Calculated properties

CaNbP2O8 (No. 12) by r2SCAN -> conduction-band effective mass 6.60 m0
K3La3ZrO8 (R-3m) by r2SCAN -> in-plane (ab) electron effective mass 0.78 m0, me*[001] 1.4 m0
Ni2SrP (No. 166) by r2SCAN -> absorption cross section per unit volume of a small sphere in water from 400 to 700 nm 26 μm²/μm³, absorption cross section per unit volume of a small sphere in water from 700 to 1350 nm 6.4 μm²/μm³
KTlPb2Br6 (R3) by r2SCAN+rVV10 -> convex hull distance ΔE_hull 52 meV/atom, cohesive energy (E_coh) 3.02 eV atom⁻¹, ρ 5.06 g cm⁻³, formation energy per atom including spin-orbit coupling -1.112 eV atom⁻¹
AlWVTi (No. 216) by r2SCAN -> calculated electronic band gap Eg with SOC included 0.00 eV
TiYP (No. 129) by r2SCAN -> color coordinate L* 71, redness (a*) 0.00, CIELAB b* (+ yellow, − blue) 4, C*ab 4
Zn2Cd2TeSe3 (No. 5) by r2SCANh -> average volume per atom 26.9 A^3/atom
Mn2Au3Si (P21) by r2SCAN (remark: the magnetic order is undecided) -> net spin moment 1.11 μB per atom
Nb2Ti (No. 65) by r2SCAN -> average volume per atom 17.7 A^3/atom
PdIrLaAs2 (No. 129) by r2SCAN -> shear modulus of elasticity 52.1 GPa, Young's modulus (Y) 139 GPa, Poisson ratio (ν) 0.33, ρ 10.1 g cm⁻³, hydrostatic bulk modulus 138 GPa, universal anisotropy index (5G_V/GR + KV/KR − 6) 0.05
Ca3Ag8In (R3m) by r2SCAN -> average net Bader charge per Ca atom 1.37 e, average net Bader charge per Ag atom -0.49 e, average net Bader charge per In atom -0.17 e
Al2Ga4N3As3 (No. 146) by WC (remark: doubtful: it includes the strain energy of another functional's geometry) -> formation enthalpy -0.35 eV atom⁻¹
TbNiSO7H3 (No. 62) by r2SCAN+U -> density of states effective mass for electrons 26 m0, Nc at 300 K 3.3e+21 cm^-3, spacing of the two lowest conduction bands in the spin channel of the CBM 0.00 eV, hole effective mass 11 m0, hole density-of-states effective mass 11 m0, effective density of states in the valence band at 300 K 9.7e+20 cm^-3
MnNaRb2O4 (No. 11) by r2SCAN+U and HSE06 -> frequency of the highest polar LO mode 861 1/cm
AuFeSc2 (No. 123) by r2SCAN -> Re εr at 633 nm wavelength -1.7, imaginary part of the dielectric constant at a wavelength of 633 nm 13
PtGe2Te2Se2 (No. 12) by r2SCAN+rVV10 -> Pugh's ductility index (B/G) 1.45, compressional wave velocity 3.14 km/s, transverse acoustic velocity 1.88 km/s, average elastic wave velocity vm 2.08 km/s, TD 211 K, lower limit of lattice thermal conductivity 0.45 W m⁻¹ K⁻¹